Computed values

| Crystal | Space group | Method | Result |
|---|---|---|---|
| HgBr2 | P3m1 | r2SCAN+rVV10 | volume of the unit cell 264.1 Å³; number of formula units Z 3 |
| GaInMgO₄ | R3m, No. 160 | r²SCAN | unit cell volume (hexagonal axes, Z = 3) 243.7 Å³; volume per atom 11.61 Å³ |
| Cu₉NdSn₄ | I4/mcm, No. 140 | r²SCAN | volume of the unit cell (Z = 4) 903.3 Å³ |
| B₃Cr₂Y₂ | C2/m, No. 12 | GGA-PBEsol | unit cell volume 208.8 Å³; number of atoms in the cell 14; volume per atom 14.92 Å³ |
| Ga₂O₇Ti₂ | P2₁/c, No. 14 | HSE | unit cell volume (22 atoms) 279.4 Å³ |
| ordered PbSe₀.₅Te₀.₅ | P3m1, No. 156 | AM05 | volume of the conventional unit cell 160.4 Å³; number of atoms in the cell 4 |
| CdSc2S4 | Fd-3m | optB88-vdW | unit cell volume 1254 Å³; number of atoms in the cell 56; volume per atom 22.39 Å³ |
| Rb4SeTe | R-3m | WC | conventional cell volume (hexagonal axes) 830.1 Å³; number of atoms in the cell 18 |